crystal	symmetry	case	method	remark	result
K<sub>3</sub>Cu<sub>8</sub>Se<sub>6</sub>	C2/m	-	r2SCAN	-	K 3p electron count per atom (filled states) 6.0; mean energy of the filled potassium 3p states measured from the Fermi level -14.66 eV; Cu 3d electron count per atom (filled states) 9.8; mean energy of the filled copper 3d states measured from the Fermi level -2.42 eV; Se 4p electron count per atom (filled states) 5.0; mean energy of the filled selenium 4p states measured from the Fermi level -3.54 eV
HfNbInC	P-3m1	(11-20)-oriented surface, slab thickness = 8.1 Å	PBEsol	-	specific surface energy 2.45 J/m²
C	Fd-3m	Al on C's site	r2SCAN with HSE06 band edges	-	(+1/0) CTL above the VBM 0.45 eV; (+1/0) CTL below the CBM 4.86 eV; (0/-1) CTL above the VBM 1.24 eV; (0/-1) CTL below the CBM 4.07 eV
Ru<sub>2</sub>HfGa	P4/mmm	-	r2SCAN	-	density of states at the Fermi level 0.50 per eV per atom
Sc<sub>2</sub>Mg<sub>2</sub>Co	I4/mmm	-	r2SCAN+rVV10	-	largest site-resolved magnetic moment 1.48 μ_B; J<sub>s</sub> 0.00 T; magnitude of the spin polarisation P at the Fermi energy 0.00 %; min(E<sub>non</sub>-FM) − E<sub>FM</sub> -7 meV per magnetic atom
Li<sub>2</sub>HgSiO<sub>4</sub>	I-42m	-	r2SCAN	-	bulk modulus K 89 GPa
GaAl3N4	Pm	Mg on Ga's site	r2SCAN with HSE06 band edges	further charges may be stable	no. of unpaired e⁻ (charge 0) 1; no. of unpaired e⁻ (charge -1) 0.00
NiBi<sub>3</sub>Te	P2<sub>1</sub>/m	-	r2SCAN+rVV10	-	density of states at the Fermi level 0.37 per eV per atom
Sr<sub>4</sub>BiMoH<sub>4</sub>	Cmmm	-	HSE06	-	E<sub>f</sub> -0.28 eV/atom
C<sub>5</sub>H<sub>11</sub>KO<sub>8</sub>S	P2<sub>1</sub>	-	r2SCAN+rVV10	-	O 2p electron count per atom (filled states) 4.8; centroid of the occupied O 2p PDOS (E<sub>VBM</sub> = 0) -3.29 eV; S 3p electron count per atom (filled states) 1.5; centroid of the occupied S 3p PDOS (E<sub>VBM</sub> = 0) -6.42 eV
Sr<sub>2</sub>CaBi<sub>2</sub>Cu<sub>2</sub>O<sub>8</sub>	Ccc2	-	r2SCAN+U+rVV10	-	calculated VBM–CBM gap 0.28 eV
TlCrGeTe<sub>3</sub>	P2<sub>1</sub>/m	-	r2SCAN+rVV10	-	mean energy of the filled germanium 4s states measured from the Fermi level -8.18 eV; Ge 4p electron count per atom (filled states) 2.4; Te 5s electron count per atom (filled states) 1.8; mean energy of the filled tellurium 5s states measured from the Fermi level -11.42 eV; Te 5p electron count per atom (filled states) 4.3; mean energy of the filled tellurium 5p states measured from the Fermi level -2.91 eV
chalcopyrite BeSiN<sub>2</sub>	-	interstitial H	DD-RSH-CAM	-	(+1/-1) CTL above the VBM 4.37 eV; (+1/-1) CTL below the CBM 1.44 eV
Ba<sub>3</sub>P<sub>2</sub>O<sub>8</sub>(01-15) (R-3m) with a TaRu(110) (P4/mmm) overlayer	-	-	r2SCAN+rVV10	this method failed a lab check: work of separation	work of separation per unit area 1.49 J/m²
Li2BaSiTe4	I-42m	-	SOGGA	doubtful	orientationally averaged electronic relative permittivity ε<sub>r</sub>,∞ 6.927; mean long-wavelength refractive index 2.632
SrLaIr<sub>2</sub>Ga<sub>2</sub>	P-3m1	-	r2SCAN	-	ε<sub>2</sub>^inter(0.5 eV) 37; ε<sub>2</sub>^inter(0.75 eV) 30; ε<sub>2</sub>^inter(1 eV) 29; ε<sub>2</sub>^inter(1.25 eV) 30; ε<sub>2</sub>^inter(1.5 eV) 25; ε<sub>2</sub>^inter(2 eV) 19